First-principles data

- V2Zr2Se7Te [Pm, #6]: r2SCAN+D3(BJ) mean distance from the V site to its 6 nearest neighbours 2.582 Å